Computed values

| Formula | Symmetry | Theory | Remark | Result | expt. |
|---|---|---|---|---|---|
| Ba3Pd4Bi4 | Immm | r²SCAN+rVV10 | - | ρ_calc 8.74 g/cc | - |
| Mn15 Ni16 Ru1 | Fm-3m | r²SCAN | - | ρ_calc 7.80 g/cc; energy relative to the most stable decomposition products 35 meV atom⁻¹; cohesive energy (E_coh) 4.28 eV per atom; density of states at the Fermi level 0.59 per eV per atom | - |
| La1 Rh1 Se3 | Pnma | r²SCAN | - | ρ_calc 7.13 g/cc; energy relative to the most stable decomposition products 4 meV atom⁻¹; cohesive energy (E_coh) 4.82 eV per atom | - |
| Cr2 O6 Te1 | P-31m | r²SCAN+rVV10 | - | ρ_calc 6.11 g/cc; cohesive energy (E_coh) 4.90 eV per atom | - |
| S2 Se2 V1 W1 | P-6m2 | r²SCAN | - | ρ_calc 6.25 g/cc; energy relative to the most stable decomposition products 23 meV atom⁻¹; cohesive energy (E_coh) 4.79 eV per atom | - |
| Mn6 Sm1 Sn6 | P6/mmm | r²SCAN | - | ρ_calc 7.58 g/cc; energy relative to the most stable decomposition products 6 meV atom⁻¹; density of states at the Fermi level 0.52 per eV per atom | - |
| Ge1 O1 Ra3 | P63/mmc | r²SCAN+rVV10 | - | ρ_calc 7.68 g/cc; energy relative to the most stable decomposition products 68 meV atom⁻¹; cohesive energy (E_coh) 3.66 eV per atom | - |
| Mo1 O6 Si1 Sr1 | P1 | r²SCAN | - | ρ_calc 4.04 g/cc; energy relative to the most stable decomposition products 52 meV atom⁻¹; cohesive energy (E_coh) 6.04 eV per atom | - |
| Al1 N3 O1 Si1 W1 | P3m1 | r²SCAN | - | ρ_calc 6.51 g/cc; energy relative to the most stable decomposition products 32 meV atom⁻¹; cohesive energy (E_coh) 6.33 eV per atom | - |
| amorphous Hf13.6Nb11.3La5.8Si1.6O67.6 | - | r²SCAN+rVV10 | a learned potential made the glass | density d 6.60 g/cc | - |
| Sc3WN5 | Pnma | r²SCAN | - | ρ_calc 6.00 g/cc; cohesive energy (E_coh) 6.21 eV per atom | - |
| As3 Ge1 Mg1 Rh6 | P-6m2 | r²SCAN+rVV10 | - | ρ_calc 9.48 g/cc; energy relative to the most stable decomposition products 0 meV atom⁻¹; cohesive energy (E_coh) 5.14 eV per atom; density of states at the Fermi level 0.44 per eV per atom | - |
| Zn2SiO4-III | Pnma | r²SCAN+rVV10 | - | ρ_calc 4.33 g/cc; energy relative to the most stable decomposition products 14 meV atom⁻¹; cohesive energy (E_coh) 5.07 eV per atom | Zn2SiO4 (willemite, R-3): density = 4 g/cm³ (specific gravity of mineral) |
| GeB2Se5 | P-4m2 | r²SCAN+rVV10 | - | ρ_calc 4.65 g/cc; energy relative to the most stable decomposition products 189 meV atom⁻¹; cohesive energy (E_coh) 3.82 eV per atom | - |
| N2 Ru1 W1 Zr1 | R3m | r²SCAN | - | ρ_calc 11.11 g/cc; average nearest-neighbor distance 2.112 Å; unit cell dimension a 3.109 Å; unit-cell parameter c 21.66 Å; average of the 3 shortest interatomic distances from the W site 2.155 Å | - |
| Li3Ti3Mo4Si4N16 | P3m1 | r²SCAN | - | ρ_calc 4.89 g/cc; energy relative to the most stable decomposition products 48 meV atom⁻¹; cohesive energy (E_coh) 5.70 eV per atom; density of states at the Fermi level 0.16 per eV per atom | - |
| amorphous IZO (In:Zn = 91:9) | - | r²SCAN+rVV10 | a learned potential made the glass | volumetric mass density 6.862 g/cc; elastic modulus (E) 110.396 GPa; average cation CN 5.560; average bond length 2.153 Å; energy of formation ΔE_f -1.766 eV per atom | - |
| Zn5Ga16O2N18 | Cm | r²SCAN | - | ρ_calc 5.46 g/cc; energy relative to the most stable decomposition products 74 meV atom⁻¹; cohesive energy (E_coh) 4.13 eV per atom | - |
| La6 Ni1 Te2 | P-62m | r²SCAN+rVV10 | - | ρ_calc 7.00 g/cc | - |
| ZnC2N2S2 | C2/c | r²SCAN | - | ρ_calc 2.422 g/cc; average nearest-neighbor distance 1.433 Å; unit cell dimension a 12.86 Å; b-axis lattice constant 5.352 Å; unit-cell parameter c 7.236 Å; ∠(a, c) of the conventional cell 91.81 degrees | - |
| Ni8 Rh1 W2 | C2/m | r²SCAN | - | ρ_calc 12.20 g/cc; average nearest-neighbor distance 2.494 Å; unit cell dimension a 13.03 Å; b-axis lattice constant 3.608 Å; unit-cell parameter c 5.621 Å; ∠(a, c) of the conventional cell 104.3 degrees | - |
| Hf2 Ir1 Pd3 | P4mm | r²SCAN | - | ρ_calc 14.34 g/cc; energy relative to the most stable decomposition products 205 meV atom⁻¹; cohesive energy (E_coh) 6.09 eV per atom; density of states at the Fermi level 0.59 per eV per atom | - |
| Ca6 Hg5 Tl1 | Immm | r²SCAN+rVV10 | - | ρ_calc 7.62 g/cc; energy relative to the most stable decomposition products 0 meV atom⁻¹; cohesive energy (E_coh) 2.22 eV per atom; density of states at the Fermi level 0.51 per eV per atom | - |
| Ir1 Mg1 O3 | R-3 | r²SCAN | - | ρ_calc 8.28 g/cc; cohesive energy (E_coh) 5.08 eV per atom; density of states at the Fermi level 0.134 per eV per atom | - |